{"compound": "orthorhombic Ca3PtZn2", "space_group": "Pnma", "method": "r2SCAN meta-GGA", "unit cell volume (24 atoms) [Å³]": 618.5}
{"compound": "trigonal InZr3S6", "space_group": "P-31m", "method": "r2SCAN meta-GGA", "unit cell volume (Z = 1) [Å³]": 270.3, "volume per atom [Å³]": 27.03}
{"compound": "monoclinic Ca2VN3", "space_group": "C2/c", "method": "r2SCAN meta-GGA", "unit cell volume (24 atoms) [Å³]": 341.4}
{"compound": "rhombohedral Ba3Ta2O8", "space_group": "R-3m", "method": "r2SCAN meta-GGA", "unit cell volume (hexagonal axes) [Å³]": 681.8, "number of atoms in the cell": 39}
{"compound": "triclinic C6H12Cl2HgN4Se3", "space_group": "P-1", "method": "HSE06+D3", "cell volume V (56 atoms) [Å³]": 765.3}
{"compound": "hexagonal Zr5GaGe3", "space_group": "P63/mcm", "method": "r2SCAN meta-GGA", "conventional cell volume (Z = 2) [Å³]": 342.2}
{"compound": "hexagonal FrScTe2", "space_group": "P63/mmc", "method": "PET-MAD-S 1.6 (machine-learned potential)", "conventional cell volume (Z = 2) [Å³]": 294.3, "volume per atom [Å³]": 36.79}
{"compound": "tetragonal Rh2FeGe", "space_group": "P4/mmm", "method": "r2SCAN meta-GGA", "cell volume [Å³]": 54.20, "number of atoms in the cell": 4}
{"compound": "triclinic Li4MnVP3O12", "space_group": "P1", "method": "PET-OMat-S (machine-learned potential)", "unit cell volume (42 atoms) [Å³]": 487.9}
{"compound": "triclinic Ag8Mg3Ga4WF28", "space_group": "P1", "method": "r2SCAN meta-GGA", "cell volume V [Å³]": 568.5, "number of formula units Z": 1, "volume per atom [Å³]": 12.92}
{"compound": "cubic Ti6PdPt", "space_group": "Pm-3", "method": "SCAN+rVV10", "cell volume (8 atoms) [Å³]": 125.2}
{"compound": "tetragonal Y3HfPd12", "space_group": "P4/mmm", "method": "r2SCAN meta-GGA", "conventional cell volume [Å³]": 268.8, "number of formula units Z": 1}
{"compound": "rhombohedral Ru2VCr2N5", "space_group": "R3m", "method": "MACE-MPA-0 (machine-learned potential)", "unit cell volume (hexagonal axes) [Å³]": 278.7, "number of atoms in the cell": 30}
{"compound": "orthorhombic Si5C", "space_group": "Imm2", "method": "PET-OMAD-S (machine-learned potential)", "cell volume [Å³]": 194.0, "number of atoms in the cell": 12}
{"compound": "cubic Sc3Se3S", "space_group": "Pm-3m", "method": "r²SCAN+rVV10", "unit cell volume (Z = 1) [Å³]": 150.2}
{"compound": "hexagonal VW2AlC2", "space_group": "P63/mmc", "method": "r2SCAN meta-GGA", "volume of the unit cell (Z = 2) [Å³]": 141.2, "volume per atom [Å³]": 11.77}
{"compound": "orthorhombic Mg2HgAs2", "space_group": "Ibca", "method": "r2SCAN meta-GGA", "unit cell volume (80 atoms) [Å³]": 1952}
{"compound": "Li4AgCl5", "space_group": "R-3m", "method": "r²SCAN+D3(BJ)-ATM", "volume of the unit cell (hexagonal axes, 30 atoms) [Å³]": 519.7}
{"compound": "tetragonal Nb5Pd4P4", "space_group": "I4/m", "method": "r2SCAN meta-GGA", "unit-cell volume (26 atoms) [Å³]": 390.5}
{"compound": "monoclinic Pb2Pt3O8", "space_group": "C2/m", "method": "r²SCAN+rVV10", "cell volume (26 atoms) [Å³]": 375.4, "volume per atom [Å³]": 14.44}
{"compound": "Y2PdSn4", "space_group": "Amm2", "method": "r2SCAN meta-GGA", "volume of the conventional unit cell [Å³]": 350.0, "number of formula units Z": 2, "volume per atom [Å³]": 25.00}
{"compound": "monoclinic Mg8PtCu2", "space_group": "C2/m", "method": "r2SCAN meta-GGA", "unit-cell volume [Å³]": 405.2, "number of atoms in the cell": 22}
{"compound": "rosiaite-type PbSb2O6", "method": "DFT (PBE)", "cell volume V [Å³]": 141.3, "number of atoms in the cell": 9, "volume per atom [Å³]": 15.70}
{"compound": "cubic CaZn", "space_group": "Pm-3m", "method": "SevenNet-l3i5 (machine-learned potential)", "volume of the conventional unit cell [Å³]": 50.18, "number of formula units Z": 1, "volume per atom [Å³]": 25.09}
{"compound": "hexagonal LaAl3Te6", "space_group": "P-62m", "method": "r²SCAN+rVV10", "unit cell volume [Å³]": 380.9, "number of atoms in the cell": 10, "volume per atom [Å³]": 38.09}
{"compound": "orthorhombic Ti3TaCN", "space_group": "Amm2", "method": "DFT (PBEsol)", "unit-cell volume (12 atoms) [Å³]": 152.1}
{"compound": "orthorhombic Pb2Si", "space_group": "Imm2", "method": "DFT (PBE)", "unit cell volume [Å³]": 418.8, "number of formula units Z": 4}
{"compound": "Ge6O", "space_group": "P-31c", "method": "DFT (PBE)", "unit cell volume [Å³]": 251.1, "number of formula units Z": 2}
{"compound": "orthorhombic ordered AgNa0.5Li0.5ZnSe2", "space_group": "C222", "method": "optB88-vdW", "unit cell volume (20 atoms) [Å³]": 606.8}
{"compound": "cubic Sr6SnSiNF", "space_group": "F-43m", "method": "r²SCAN+SOC", "unit cell volume [Å³]": 1100, "number of formula units Z": 4}
{"compound": "gamma-Li3PO4", "method": "DFT-LDA", "cell volume (Z = 4) [Å³]": 302.6}
{"compound": "orthorhombic BaAg2SiS4", "space_group": "I222", "method": "r²SCAN+rVV10", "cell volume (Z = 2) [Å³]": 362.4}